{"formula": "Ba2 In1 Pt1", "sg": "Cm, monoclinic", "xc": "r²SCAN+rVV10", "density of states at the Fermi level with spin-orbit coupling [per eV per atom]": 0.88}
{"formula": "Al1 Ge2 Sb1", "sg": "I-42d, tetragonal", "case": "(001) biaxial strain, ε = +0.8%", "xc": "PBEsol", "mean atomic volume [Å^3/atom]": 27}
{"formula": "Ag2 Cl8 Cu3", "sg": "P-1, triclinic", "xc": "r2SCAN", "formation energy from the elements [eV atom⁻¹]": -0.7}
{"formula": "Ag8 Cr1", "sg": "I4/mmm, tetragonal", "xc": "r2SCAN", "magnetisation μ0M [T]": 0.35, "spin polarization at EF [%]": -16}
{"formula": "NbP(001) deposited on PdGe(111)", "xc": "r²SCAN+rVV10", "shortest nearest-neighbor distance across the interface [Å]": 2.46}
{"formula": "La3GaO", "sg": "C2/m", "xc": "r²SCAN+rVV10", "C44 [GPa]": 28.7, "C55 [GPa]": 18.2, "C66 [GPa]": 29.0, "C15 [GPa]": -8.2, "C25 [GPa]": 1.2, "C35 [GPa]": -4.6}
{"formula": "orthorhombic barium orthosilicate", "sg": "Pnma, orthorhombic", "xc": "GW (G0W0 from r²SCAN)", "theoretical VBM–CBM gap [eV]": 7.5}
{"formula": "AlGaAs2(100) [zincblende (110)] deposited on InN(11-20)", "xc": "r²SCAN+rVV10", "work of separation W_sep [J/m²]": 1.54, "shortest nearest-neighbor distance across the interface [Å]": 1.84, "potential step due to the interface dipole [eV]": 0.524}
{"formula": "B4 Bi1 Mn3 O12", "sg": "C2, monoclinic", "xc": "r²SCAN+U", "incompressibility [GPa]": 148}
{"formula": "Al6 Fe1 Ga2", "sg": "P-62m, hexagonal", "xc": "WC", "mean atomic volume [Å^3/atom]": 16}
{"formula": "K1 Mg6 O24 P7", "sg": "P21/m, monoclinic", "xc": "r2SCAN", "E(VB) − E(VB−1) [eV]": 0.00}
{"formula": "Co3 Cu5", "sg": "R-3m, rhombohedral", "case": "double counting: fixed, bands: pbesol, kelvin: 600", "xc": "PBEsol+DMFT at 600 K with a fixed double counting, paramagnetic", "DMFT spectral gap in the paramagnetic state [eV]": 0.0, "m*/m_band (DMFT)": 1.93, "electronic specific heat coefficient γ per formula unit from dynamical mean-field theory [mJ/(mol K²)]": 49.6, "largest long-lived local moment of the paramagnet along a single axis from dynamical mean-field theory [μB]": 0.73, "highest DMFT-calculated instantaneous local moment along the quantization axis [μB]": 1.60}
{"formula": "Ba2 Ga1 Te5 Y1", "sg": "Cmc21, orthorhombic", "xc": "r²SCAN+SOC", "remark": "The undoped crystal's own electrons and holes change the coefficient by 10 μV/K or more up to 10¹⁸ per cm³ at 600 K and up to 10¹⁹ at 900 K, and the second set's often at heavier doping and lower temperature too. Those values, of which some even have their sign reversed, hang on the gap, and on giving electrons and holes the same relaxation time. r2SCAN usually makes a gap too narrow. HSE06 gives these bands a gap of 0.82 eV", "intrinsic σ/τ along the a axis at 300 K [×10¹⁸ per Ω m s]": 0.00011, "intrinsic σ/τ along the a axis at 600 K [×10¹⁸ per Ω m s]": 0.044, "intrinsic σ/τ along the a axis at 900 K [×10¹⁸ per Ω m s]": 0.45, "intrinsic b-axis conductivity normalised by the relaxation time τ at 300 K [×10¹⁸ per Ω m s]": 5.2e-05, "intrinsic b-axis conductivity normalised by the relaxation time τ at 600 K [×10¹⁸ per Ω m s]": 0.014, "intrinsic b-axis conductivity normalised by the relaxation time τ at 900 K [×10¹⁸ per Ω m s]": 0.11}
{"formula": "Ag1 Zn1 Zr1", "sg": "P63/mmc, hexagonal", "xc": "r2SCAN", "mean atomic volume [Å^3/atom]": 18}
{"formula": "Au4 Ga2 Sr3", "sg": "C2/m, monoclinic", "xc": "r2SCAN", "5d-projected electron count per Au site in the occupied bands": 9.7, "gold 5d band centre (filled states only, Fermi level at zero) [eV]": -4.70, "4s-projected electron count per Ga site in the occupied bands": 1.6, "gallium 4s band centre (filled states only, Fermi level at zero) [eV]": -6.11, "4p-projected electron count per Ga site in the occupied bands": 2.7, "gallium 4p band centre (filled states only, Fermi level at zero) [eV]": -2.50}
{"formula": "MoSb2O6", "sg": "P-1", "xc": "r2SCAN", "effective electron mass at 15° to the [110] direction [mₑ]": 0.76, "effective electron mass at 16° to the [1−10] direction [mₑ]": 1.3}
{"formula": "Cr1 Nb6 V1", "sg": "I4/mmm, tetragonal", "xc": "r2SCAN", "V local moment [μB]": 1.32, "Cr local moment [μB]": -2.02}
{"formula": "ordered Hf0.25Zr0.75O2", "sg": "I-42m, tetragonal", "case": "Nb substitutional on Hf (Nb(Hf))", "xc": "HSE06", "(0/1+) defect level above the top of the valence band [eV]": 3.93, "(0/1+) defect level below the bottom of the conduction band [eV]": 1.91, "(1-/0) defect level above the top of the valence band [eV]": 4.42, "(1-/0) defect level below the bottom of the conduction band [eV]": 1.42}
{"formula": "melt-quenched amorphous hafnium aluminum zirconium oxynitride (Hf0.7Al0.22Zr0.08O1.15N0.493)", "xc": "r²SCAN+rVV10", "remark": "a learned potential made the glass; this method failed its lab check; its conductivities tend to be low", "κAF at 600 K [W/m·K]": 0.975}
{"formula": "Nb4Ni2N", "sg": "Fd-3m", "xc": "r2SCAN", "remark": "metallic, and in good metals electrons carry most of the heat", "electronic thermal conductivity from the Wiedemann–Franz law at 300 K [W/m·K]": 7.7, "Pugh's ratio B/G": 2.07, "longitudinal wave velocity [km s⁻¹]": 6.67, "shear sound velocity [km s⁻¹]": 3.61, "average sound velocity [km s⁻¹]": 4.03, "θD [K]": 499, "theoretical minimum κL [W/m·K]": 1.3}
{"formula": "Ca2 Sb1", "sg": "I4/mmm, tetragonal", "xc": "r²SCAN+rVV10", "number of interstitial electrons per formula unit": 0.42}
{"formula": "UB2", "sg": "P6/mmm", "observed": "formation enthalpy = -161.6 kJ/mol, or -0.5583 eV/atom (298 K)", "xc": "r²SCAN+rVV10, corrected for spin-orbit coupling", "formation energy from the elements [eV atom⁻¹]": -0.6}
{"formula": "S2 Se4 Te2 V1 W3", "sg": "P3m1, trigonal", "xc": "rev-vdW-DF2", "mean atomic volume [Å^3/atom]": 21}
{"formula": "ordered Hg0.5Zn0.5S", "sg": "Pmc21, orthorhombic", "xc": "r2SCAN", "powder SHG coefficient [pm/V]": 19.9, "maximum second-order NLO coefficient d for co-polarized fundamental and SH waves [pm/V]": 38.4, "Miller δ [pm/V]": 0.099}
{"formula": "ordoñezite (zinc antimonate)", "case": "electron transport", "xc": "HSE06+SOC", "peak thermoelectric power factor per relaxation time at 300 K [×10¹⁰ W/(m K² s)]": 2.1, "peak thermoelectric power factor per relaxation time at 600 K [×10¹⁰ W/(m K² s)]": 5.9, "peak thermoelectric power factor per relaxation time at 900 K [×10¹⁰ W/(m K² s)]": 11}
{"formula": "FeIr2Zn", "sg": "P4/mmm", "xc": "SOGGA", "remark": "not the ground state", "lowest optical phonon frequency at Γ (imaginary shown as negative) [cm-1]": 99.37}
{"formula": "As1 Cs2 Eu2 Sb1", "sg": "P4mm, tetragonal", "xc": "PBEsol", "net spin moment [μ_B/atom]": 2.3}
{"formula": "TlNdS2", "sg": "R-3m", "case": "Tl on S's site, in the growth that favours it most", "xc": "r²SCAN+rVV10 with HSE06 band edges", "formation energy (charge -3, Fermi level at VBM) [eV]": 8.03}
{"formula": "Au1 Ca2 Ir1", "sg": "P4/mmm, tetragonal", "xc": "r2SCAN", "zz component of the Ca electric-field-gradient tensor in its principal axis system [×10²¹ V/m²]": -0.37, "asymmetry parameter η of the Ca EFG tensor": 0.00, "magnitude of the Ca quadrupole coupling constant [MHz]": 0.361, "highest nuclear quadrupole resonance frequency of calcium [MHz]": 0.077}
{"formula": "Ac2 K2 O7 Rh1", "sg": "R-3c, rhombohedral", "xc": "r²SCAN shifted to the HSE06 gap", "long-wavelength index of refraction": 2.59, "ε∞": 6.72, "n at 589 nm": 2.73, "long-wavelength Δn": 0.175, "birefringence (λ = 589 nm)": 0.644, "E_onset (direct absorption, α = 1/μm) [eV]": 1.30}
{"formula": "CaSe (calcium selenide)", "sg": "P63/mmc, hexagonal", "xc": "r²SCAN+SOC", "valence-band spin splitting Δv [meV]": 0.00, "valence-band linear Rashba/Dresselhaus spin-splitting coefficient [eV Å]": 0.00, "conduction-electron spin splitting [meV]": 0.00, "SOC-induced spin-splitting parameter α (conduction band) [eV Å]": 0.00}
{"formula": "Ni4 Pt5", "sg": "C2/m, monoclinic", "xc": "r2SCAN", "magnetisation μ0M [T]": 0.54, "spin polarization at EF [%]": -70}